DFT results

crystal & symmetry & theory & position of the reflectivity dip [nm] & reflectance R(λ_dip) [%] \\
\hline
SnGa2Mg5 & I4/mcm, #140 & r²SCAN & 650 & 66 \\
D03 Mg3Pr & - & r²SCAN & 420 & 45 \\
RuNb2B2 & P4/mbm, #127 & r²SCAN & 510 & 48 \\
PtGe & C2/m & r²SCAN & 610 & 50 \\
Sn2Hf4CN & P-3m1, #164 & r²SCAN & 550 & 48 \\
Zn6YCa5 & Cmmm, #65 & r²SCAN & 580 & 46 \\
Al6ZnMg & Amm2, #38 & r²SCAN & 700 & 81 \\
AlZn3Zr12 & P4/mmm, #123 & r²SCAN & 400 & 50 \\
Au4Hf & I4/m, #87 & r²SCAN & 440 & 50 \\
BaLaPd8B2 & P6/mmm & r²SCAN & 720 & 48 \\
Nb2Ba3O7 & I4/mmm, #139 & r²SCAN & 570 & 1 \\
InCuTi4C2 & P-6m2, #187 & r²SCAN & 600 & 44 \\
GaCuZrSc & F-43m, #216 & r²SCAN & 400 & 39 \\
Au5PdMg6 & Immm, #71 & r²SCAN & 740 & 81 \\
Mg2As & I4/mmm, #139 & r²SCAN & 450 & 42 \\
SrPF & Cmcm, #63 & r²SCAN & 450 & 9 \\
Yb4As3 & I-43d, #220 & r²SCAN & 580 & 24 \\
NiBaS2 & P4/nmm, #129 & r²SCAN & 550 & 16 \\
La3Pd4Ge2Si2 & Immm & r²SCAN & 530 & 36 \\
Sn6Ag3Ba2 & P-62m, #189 & r²SCAN & 510 & 57 \\
LaRuZn4 & Cmmm & r²SCAN & 690 & 44 \\
Ag3Au3Al2 & P-62m & r²SCAN & 570 & 65 \\
Mo2Ta5Ti5 & C2/m, #12 & r²SCAN & 500 & 47 \\
MgRhAuZn & F-43m & r²SCAN & 480 & 40 \\
Ti3CrRh2 & Cmmm & r²SCAN & 410 & 49 \\
Rh2RuZr3 & P4/mmm, #123 & r²SCAN & 520 & 39 \\
Sn2Rh3Ca & P6/mmm, #191 & r²SCAN & 390 & 35 \\
In2Zn2Ba3 & C2/m, #12 & r²SCAN & 570 & 42 \\
Al7NiY2 & I41md, #109 & r²SCAN & 440 & 56 \\
Ga4Ni2La3 & C2/m, #12 & r²SCAN & 560 & 49 \\
In3AgLa3Ge2 & P-62m, #189 & r²SCAN & 520 & 53 \\
HfTiCSb & P63mc & r²SCAN & 440 & 39 \\